Simulation summary

We ran r²SCAN+rVV10 on cubic rubidium bromide (110) covered by cubic zinc telluride (110) and found that its ideal work of separation is 0.207 J m⁻², its minimum atom–atom distance between film and substrate is 2.45 angstrom and its potential step due to the interface dipole is 1.11 eV.
We ran r²SCAN+rVV10 on P4/nmm Ba2OTe(001) on P212121 BaSiO3(001) and found that its ideal work of separation is 0.384 J m⁻², its minimum atom–atom distance between film and substrate is 2.75 angstrom and its potential step due to the interface dipole is 0.686 eV.
We ran r²SCAN+rVV10 on face-centered cubic rhodium(100) covered by orthorhombic platinum silicide (101), fit 3 and found that its ideal work of separation is 4.20 J m⁻², its minimum atom–atom distance between film and substrate is 2.31 angstrom and its contact potential is -0.0323 eV.
We ran r²SCAN+rVV10 on rhombohedral alumina(01-12) covered by tetragonal tungsten disilicide (110), fit 2 (remark: this method failed a lab check: work of separation) and found that its ideal work of separation is 1.27 J m⁻².
When anti-K2NiF4-type Ca4P2O(001) covered by orthorhombic copper monotelluride (001) is calculated with r²SCAN+rVV10 (remark: this method failed a lab check: work of separation), the ideal work of separation is 0.503 J m⁻².
We ran r²SCAN+rVV10 on body-centered cubic tungsten(100) covered by α-V3S(110) and found that its ideal work of separation is 5.93 J m⁻², its minimum atom–atom distance between film and substrate is 2.47 angstrom and its contact potential is -0.88 eV.
When orthorhombic Hf3AlN(001) covered by cubic V3Ge(111) is calculated with r²SCAN+rVV10, the ideal work of separation is 4.00 J m⁻², the minimum atom–atom distance between film and substrate is 1.98 angstrom and the contact potential is 0.22 eV.
When Fm-3m Pt(110) on Pnma LaRhO3(100) is calculated with r²SCAN+rVV10 (remark: this method failed a lab check: work of separation), the ideal work of separation is 2.57 J m⁻².
When cubic barium stannate (110) covered by tetragonal strontium hydride chloride (001), fit 3 is calculated with r²SCAN+rVV10, the ideal work of separation is 0.628 J m⁻², the minimum atom–atom distance between film and substrate is 2.60 angstrom and the potential step due to the interface dipole is 0.944 eV.
When thallium(0001) in contact with TiO2-ended strontium titanate (001) is calculated with r²SCAN+rVV10 (remark: this method failed a lab check: a work of adhesion's change between two substrates), the ideal work of separation is 0.68 J m⁻², the adhesion work (no more than twice the surface energy of the metal) is 0.68 J m⁻² and the contact angle is 64 deg.
We ran r²SCAN+rVV10 on hexagonal molybdenum diselenide (0001) covered by trigonal magnesium chloride (0001) and found that its ideal work of separation is 0.210 J m⁻², its minimum atom–atom distance between film and substrate is 3.52 angstrom and its potential step due to the interface dipole is -0.0510 eV.
When platinum(001) in contact with magnesium silicon nitride (100) is calculated with r²SCAN+rVV10 (remark: this method failed its lab check), the ideal work of separation is 2.49 J m⁻², the adhesion work (no more than twice the surface energy of the metal) is 2.49 J m⁻² and the contact angle is 90 deg.
We ran r²SCAN+rVV10 on antiferroelectric lead zirconate (001) covered by cubic germanium(110) and found that its ideal work of separation is 0.853 J m⁻², its minimum atom–atom distance between film and substrate is 1.88 angstrom and its potential step due to the interface dipole is 1.62 eV.
When α-CaF2(110) covered by cubic ScPdSb(110) is calculated with r²SCAN+rVV10, the ideal work of separation is 0.78 J m⁻², the minimum atom–atom distance between film and substrate is 2.05 angstrom and the potential step due to the interface dipole is 2.61 eV.
We ran r²SCAN+rVV10 on cubic germanium(111) covered by wurtz-stannite AgCd2GaS4(010) and found that its ideal work of separation is 1.19 J m⁻², its minimum atom–atom distance between film and substrate is 2.38 angstrom and its potential step due to the interface dipole is 0.0557 eV.
When rhombohedral sodium nitrate (10-11) covered by hexagonal aluminum nitride (11-20), fit 2 is calculated with r²SCAN+rVV10, the ideal work of separation is 0.754 J m⁻², the minimum atom–atom distance between film and substrate is 1.91 angstrom and the potential step due to the interface dipole is 1.08 eV.
We ran r²SCAN+rVV10 on Ia-3 AgSbF6(100) on F-43m SiC(100) and found that its ideal work of separation is 3.77 J m⁻², its minimum atom–atom distance between film and substrate is 1.60 angstrom and its potential step due to the interface dipole is -0.601 eV.
When orthorhombic perovskite lanthanum chromite (110) covered by hexagonal barium nickelate (10-10) is calculated with r²SCAN+rVV10, the ideal work of separation is 1.09 J m⁻², the minimum atom–atom distance between film and substrate is 2.59 angstrom and the potential step due to the interface dipole is -1.30 eV.
We ran r²SCAN+rVV10 on tetragonal BaZrN2(001) covered by B1 lithium fluoride (100), fit 2 and found that its ideal work of separation is 0.527 J m⁻², its minimum atom–atom distance between film and substrate is 2.17 angstrom and its potential step due to the interface dipole is 0.959 eV.
We ran r²SCAN+rVV10 on Pnma GeS(001) on R-3c AlF3(01-12) and found that its ideal work of separation is 0.22 J m⁻², its minimum atom–atom distance between film and substrate is 2.66 angstrom and its potential step due to the interface dipole is -0.85 eV.
We ran r²SCAN+rVV10 on orthorhombic BaCu2S2(001) covered by cubic beryllium selenide (110) and found that its ideal work of separation is 0.73 J m⁻², its minimum atom–atom distance between film and substrate is 2.06 angstrom and its potential step due to the interface dipole is -0.02 eV.
When Fm-3m Ag(111) on P63/mmc Pt2Si3(0001) is calculated with r²SCAN+rVV10, the ideal work of separation is 2.12 J m⁻², the minimum atom–atom distance between film and substrate is 2.61 angstrom and the contact potential is 0.01 eV.
When Fm-3m KBr(100) on I41/amd CaCrO4(110), fit 3 is calculated with r²SCAN+rVV10, the ideal work of separation is 0.294 J m⁻², the minimum atom–atom distance between film and substrate is 2.57 angstrom and the potential step due to the interface dipole is -0.619 eV.
When hexagonal tungsten diselenide (0001) covered by cubic sodium chloride (100) is calculated with r²SCAN+rVV10, the ideal work of separation is 0.238 J m⁻², the minimum atom–atom distance between film and substrate is 3.62 angstrom and the potential step due to the interface dipole is -0.0338 eV.
We ran r²SCAN+rVV10 on Fm-3m PbF2(111) on P21/c TaON(100) and found that its ideal work of separation is 1.41 J m⁻², its minimum atom–atom distance between film and substrate is 2.04 angstrom and its potential step due to the interface dipole is -1.48 eV.
When Pm-3m KMgF3(100) on I4/mmm K2MgH4(001), fit 2 is calculated with r²SCAN+rVV10, the ideal work of separation is 0.317 J m⁻², the minimum atom–atom distance between film and substrate is 2.04 angstrom and the potential step due to the interface dipole is 0.587 eV.
We ran r²SCAN+rVV10 on hexagonal Hf5Si3(10-10) covered by cubic YPt3(100) and found that its ideal work of separation is 5.45 J m⁻², its minimum atom–atom distance between film and substrate is 2.30 angstrom and its contact potential is 1.53 eV.
We ran r²SCAN+rVV10 on tetragonal calcium molybdate (112) covered by monoclinic NdCuS2(001) and found that its ideal work of separation is 1.13 J m⁻², its minimum atom–atom distance between film and substrate is 2.45 angstrom and its potential step due to the interface dipole is 0.63 eV.
We ran r²SCAN+rVV10 on cubic aluminum phosphide (110) covered by tetragonal Ba2OTe(001) and found that its ideal work of separation is 0.373 J m⁻², its minimum atom–atom distance between film and substrate is 2.70 angstrom and its potential step due to the interface dipole is -1.08 eV.
We ran r²SCAN+rVV10 on hafnium oxide (010) (Pbca) covered by tetragonal XeIF7(001) and found that its ideal work of separation is 0.234 J m⁻², its minimum atom–atom distance between film and substrate is 2.34 angstrom and its potential step due to the interface dipole is -0.833 eV.
When P21/c Pb2O3(100) on I4mm BaSrTi2O6(100) [perovskite (110)] is calculated with r²SCAN+rVV10, the ideal work of separation is 0.89 J m⁻², the minimum atom–atom distance between film and substrate is 2.48 angstrom and the potential step due to the interface dipole is 0.25 eV.
We ran r²SCAN+rVV10 on F-43m HoAuSn(110) on P212121 BeO2H2(001) and found that its ideal work of separation is 0.93 J m⁻², its minimum atom–atom distance between film and substrate is 2.22 angstrom and its potential step due to the interface dipole is 1.22 eV.